1. CsSm2Ag3Te5 [Cmcm, No. 63]: r2SCAN+rVV10 a-axis hole effective mass 0.18 mₑ, hole effective mass along c 0.61 mₑ, b-axis hole mass mh,b 1.4 mₑ
2. NaAgRuCl6 [P-31c, No. 163]: DFT-r2SCAN hole effective mass in the ab plane 3.6 mₑ, hole effective mass along c 10 mₑ
3. C15H17N3OS [P-1, No. 2]: r2SCAN+rVV10 b-axis hole mass mh,b 0.73 mₑ
4. GaH2Cl3 [Cmcm, No. 63]: r2SCAN+rVV10 b-axis hole mass mh,b 2.0 mₑ, hole effective mass along c 8.0 mₑ, a-axis hole effective mass 14 mₑ
5. CuMg2Nb2O8 [C2/c, No. 15]: DFT-r2SCAN b-axis hole mass mh,b 9.5 mₑ, hole eff. mass (2° from c) 9.6 mₑ
6. CoSbP [Pbca, No. 61]: DFT-r2SCAN b-axis hole mass mh,b 0.32 mₑ, hole effective mass along c 0.55 mₑ, a-axis hole effective mass 0.55 mₑ
7. SrCaAg2Br6 [R3, No. 146]: r2SCAN+rVV10 hole effective mass in the ab plane 1.5 mₑ, hole effective mass along c 0.97 mₑ
8. BaAuScTe2Se [Cmcm, No. 63]: r2SCAN+rVV10 a-axis hole effective mass 0.19 mₑ, b-axis hole mass mh,b 0.71 mₑ, hole effective mass along c 0.88 mₑ
9. IrSeBr [P3m1, No. 156]: r2SCAN+rVV10 hole effective mass in the ab plane 0.94 mₑ, hole effective mass along c 1.3 mₑ
10. Cs2SmYS4 [P2/m]: r2SCAN+rVV10 b-axis hole mass mh,b 0.71 mₑ, a-axis hole effective mass 0.72 mₑ, hole effective mass perpendicular to the ab plane 4.3 mₑ
11. Na3MnF7 [Cm]: r2SCAN+U hole effective mass mh* at 18° from the (100) normal 12 mₑ
12. SeF [P1]: r2SCAN+rVV10 hole effective mass mh* at 17° from the (100) normal 0.71 mₑ, effective mass of holes at 5° to the b-axis 1.2 mₑ, hole effective mass mh* at 3° from the (001) normal 17 mₑ
13. Ca7TaSi2N9 [P2_1/m, No. 11]: DFT-r2SCAN b-axis hole mass mh,b 0.69 mₑ, [10−1] hole mass 1.3 mₑ, hole mass mh at 23 degrees from [101] 34 mₑ
14. ordered CdTe0.2S0.8 [R3m, No. 160]: r2SCAN+rVV10 hole effective mass in the ab plane 0.49 mₑ
15. Ag2SiTe3 [Cmc2_1, No. 36]: r2SCAN+rVV10 a-axis hole effective mass 0.40 mₑ, b-axis hole mass mh,b 0.71 mₑ, hole effective mass along c 0.79 mₑ
16. Zn2(PO4)F [C2/c, No. 15]: DFT-r2SCAN b-axis hole mass mh,b 1.6 mₑ, hole effective mass along c 2.6 mₑ, hole effective mass perpendicular to the bc plane 6.3 mₑ
17. HoPS [Pnma]: DFT-r2SCAN a-axis hole effective mass 0.38 mₑ, b-axis hole mass mh,b 0.61 mₑ, hole effective mass along c 2.5 mₑ
18. KErP2S7 [P2_1/c, No. 14]: DFT-r2SCAN hole eff. mass (5° from c) 2.5 mₑ, b-axis hole mass mh,b 4.0 mₑ, hole effective mass mh* at 5° from the (100) normal 12 mₑ
19. Zn3TeSe2 [Cc]: r2SCAN+rVV10 hole effective mass mh* at 2° from the (001) normal 0.30 mₑ, mh* (2° from a) 1.1 mₑ, b-axis hole mass mh,b 1.1 mₑ
20. Au2InSbSe4 [P1]: r2SCAN+rVV10 hole mass mh at 19 degrees from [01−1] 0.49 mₑ, hole effective mass mh* at 16° from the (100) normal 0.97 mₑ, hole mass mh at 17 degrees from [1−1−1] 1.6 mₑ
21. Rb2Pb2AsP [P3m1, No. 156]: r2SCAN+rVV10 hole effective mass in the ab plane 0.77 mₑ, hole effective mass along c 0.29 mₑ
22. Sr3Ga3Ge2SbO14 [P321, No. 150]: DFT-r2SCAN hole effective mass in the ab plane 8.5 mₑ, hole effective mass along c 5.9 mₑ
23. BaGaSb3 [Cc, No. 9]: r2SCAN+rVV10 hole mass mh at 2 degrees from [10−1] 0.35 mₑ, b-axis hole mass mh,b 0.51 mₑ, [101] hole mass 1.3 mₑ
24. ordered K0.5Na0.5F [R-3m, No. 166]: DFT-r2SCAN hole effective mass in the ab plane 7.8 mₑ, hole effective mass along c 5.7 mₑ
25. RaCdOSe [P6_3mc, No. 186]: r2SCAN+rVV10 hole effective mass in the ab plane 2.4 mₑ, hole effective mass along c 4.8 mₑ
26. Li8OBr3Cl3 [R-3m]: DFT-r2SCAN hole effective mass in the ab plane 1.3 mₑ, hole effective mass along c 4.8 mₑ
27. K2LiAsBr6 [R-3, No. 148]: r2SCAN+rVV10 hole effective mass in the ab plane 2.2 mₑ, hole effective mass along c 1.6 mₑ
28. Rb2MnGeI6 [P1, No. 1]: r2SCAN+U+rVV10 mh* (17° from a) 1.7 mₑ, hole eff. mass (12° from c) 4.6 mₑ, hole effective mass at 12° from the normal to the ac plane 24 mₑ
29. C7H8N2O2 [Cc, No. 9]: r2SCAN+rVV10 hole effective mass mh* at 6° from the (100) normal 1.1 mₑ, hole eff. mass (6° from c) 12 mₑ
30. Rb2Ag2MgCl6 [R-3m, No. 166]: r2SCAN+rVV10 hole effective mass in the ab plane 1.8 mₑ
31. RbGaPo2 [I4/mcm, No. 140]: r2SCAN+rVV10 hole effective mass in the ab plane 0.59 mₑ, hole effective mass along c 0.82 mₑ
32. Ba3Ho4O9 [R32]: DFT-r2SCAN hole effective mass in the ab plane 5.0 mₑ, hole effective mass along c 1.9 mₑ